Simulation summary

With PET-OMAD-S (machine-learned potential), we obtain for Pd3Hg (Pm-3m, cubic) a unit cell volume (4 atoms) of 62.62 Å³. With MACE-MPA-0 (machine-learned potential), we obtain for MnFe (P-3m1, trigonal) a unit cell volume (Z = 3) of 66.47 Å³ and a volume per atom of 11.08 Å³. Calculations on FeCoAs (P-62m, hexagonal) with DFT (r2SCAN) yield a unit cell volume (9 atoms) of 112.1 Å³. Calculations on Zr3Rh2Pt (P4/mmm, tetragonal) with PET-OMAD-S (machine-learned potential) yield a unit cell volume (6 atoms) of 105.1 Å³. With SevenNet-l3i5 (machine-learned potential), we obtain for La2ScAlO6 (R-3, rhombohedral) a unit cell volume (hexagonal axes, Z = 3) of 370.2 Å³. With r2SCAN+rVV10, we obtain for Hf3MoAs6 (Pmc21) a unit cell volume of 1465 Å³ and a number of formula units Z of 8. Calculations on Si-I with DFT (r2SCAN) yield a unit cell volume of 161.0 Å³, a number of atoms in the cell of 8 and a volume per atom of 20.12 Å³. With DFT (r2SCAN), we obtain for Ag9Cu3Sn4 (Pm, monoclinic) a unit cell volume of 283.2 Å³ and a number of formula units Z of 1. Calculations on CaB2GeO6 (R-3, rhombohedral) with MACE-MPA-0 (machine-learned potential) yield a unit cell volume (hexagonal axes) of 310.3 Å³ and a number of atoms in the cell of 30. With PET-OMat-S (machine-learned potential), we obtain for YSi2NbO8 (I-4m2, tetragonal) a unit cell volume of 273.5 Å³ and a number of atoms in the cell of 24. Calculations on ScZrN2 (I4_1/amd, tetragonal) with DFT (r2SCAN) yield a unit cell volume (Z = 4) of 187.0 Å³. Calculations on Ti3Pt2Si (P4/mmm, tetragonal) with HSEsol yield a unit cell volume (Z = 1) of 86.86 Å³. With hybrid DFT (HSE06), we obtain for SnAsO4F (C2/m) a unit cell volume (Z = 4) of 405.0 Å³. Calculations on Ra3AuH5 (P63/mmc) with DFT (r2SCAN) yield a unit cell volume of 399.2 Å³, a number of formula units Z of 2 and a volume per atom of 22.18 Å³. With DFT (r2SCAN), we obtain for WSTe (F-43m) a unit cell volume of 1088 Å³, a number of formula units Z of 16 and a volume per atom of 22.67 Å³. With MACE-MPA-0 (machine-learned potential), we obtain for NaCs4NBr2 (R-3m, rhombohedral) a unit cell volume (hexagonal axes) of 1005 Å³ and a number of formula units Z of 3.